First-principles data

- manganese cobalt indium carbide (Mn2CoInC) in P4/mmm: r²SCAN N_3d(EF) of Mn in states/(eV·Mn atom) 0.33, N_3d(EF) of Co in states/(eV·Co atom) 0.66, N_5s(EF) of In in states/(eV·In atom) 0.044, N_5p(EF) of In in states/(eV·In atom) 0.13, N_2p(EF) of C in states/(eV·C atom) 0.24